| crystal | symmetry | case | functional | remark | result |
|---|---|---|---|---|---|
| Ti4AuC2 | Cmcm | - | r2SCAN meta-GGA | - | CIELAB lightness 73; redness (a*) 0.00; b* value 0.00; C* (CIELAB color) 0.00 |
| MgMoPt2 | P4/mmm | - | r2SCAN meta-GGA | - | interband ε2 at 0.5 eV 43; interband ε2 at 0.75 eV 40; interband ε2 at 1 eV 42; interband ε2 at 1.25 eV 44; interband ε2 at 1.5 eV 37; interband ε2 at 2 eV 24 |
| P63/mmc Ho(10-10) on P63mc BeO(10-10) | - | - | r²SCAN+rVV10 | - | shortest interatomic distance across the interface 2.24 angstrom; interface dipole (ID) 0.402 eV |
| La3Zn2Ga3 | Cmcm | - | r2SCAN meta-GGA | - | spectral reflectance R(λ) at 450 nm 57 %; spectral reflectance R(λ) at 550 nm 58 %; spectral reflectance R(λ) at 633 nm 57 %; spectral reflectance R(λ) at 650 nm 56 % |
| MnPt6Ga | P4/mmm | - | r²SCAN with spin–orbit coupling | - | μ₀M_spin 0.47 T |
| Mg3Rh2Ag | P4/mmm | - | r2SCAN meta-GGA | - | volume-normalized absorption cross section of a small nanosphere in water (400–700 nm) 24 μm²/μm³; volume-normalized absorption cross section of a small nanosphere in water (700–1350 nm) 4.2 μm²/μm³ |
| In3AlSb4 | P-43m | Sb_i center | r²SCAN+rVV10 with HSE06 band edges | - | zero-phonon energy for hole capture at a centre of charge 0 0.49 eV; reorganization energy for hole capture by the q = 0 defect 0.34 eV |
| LiPt2Al | I4/mmm | - | r2SCAN meta-GGA | - | hyperbolic window width 0.00 eV; interband ε2 averaged over 800–2500 nm 20 |
| TaMoNi14 | P4/mmm | - | r²SCAN with spin–orbit coupling | - | Ta orbital magnetic moment (spin quantization axis along c) -0.004 μB |
| LiPd4HgP | P4/mmm | - | r2SCAN meta-GGA | - | unscreened Drude plasma energy 4.11 eV; minimum principal-axis bare plasma energy ħω_p,min 3.83 eV; plasmonic figure of merit −ε′/ε″ at 633 nm 0.34; opaque-surface solar absorptance α_sol 39 %; visible light transmission (VLT) through a 10 nm film 28 %; hyperbolic window width 0.00 eV |
| CuIn | P63/mmc | uniaxial strain ε = -1.5% along [1-100] | HSE06 hybrid DFT | doubtful: the k-mesh, or the interpolation on it, may be too coarse; without LO-TO splitting | highest phonon wavenumber at q = 0 (without LO–TO splitting) 223 1/cm |
| Y2NiRh | Pmma | 1/1 superlattice | r²SCAN+rVV10 | - | density of electronic states g(E) within roughly 0.4 eV on either side of the Fermi level 0.498 states/eV per atom |
| Zn2PtAg | P4/mmm | - | SCAN+rVV10 | doubtful | average vF 11.46 10⁵ m/s |
| MgMo2O4 | Pnma | - | r²SCAN+U | - | maximum local magnetic moment 1.58 μB; μ_0M_s 0.00 T |
| B4 zinc(II) oxide | - | Cu_Zn-Sn_Zn pair | HSE06 hybrid DFT | - | M_tot (q = +2) 1 μB; M_tot (q = +1) 0 μB |
| Cd2Zn3SeSTe3 | Cm | Cm ordered phase, 56% dissimilar pairs | DFT (PBEsol) | - | E_rel (reference: Cm ordering, 67% unlike pairs) 0.403 meV atom⁻¹ |